First-principles data

crystal; space group; theory; result
orthorhombic CaSiN₂; -; revPBE+D3; "volume of the unit cell (64 atoms) 759.0 Å³; volume per atom 11.86 Å³"
TaTi₅; P6̄2m; r²SCAN; volume of the unit cell (6 atoms) 104.9 Å³
V2B; I4/mcm; r²SCAN; "volume of the unit cell 124.8 Å³; number of formula units Z 4"
SnMgO₂; P4mm; MACE-MPA-0+D3(BJ) (machine-learned potential); volume of the unit cell (Z = 1) 68.53 Å³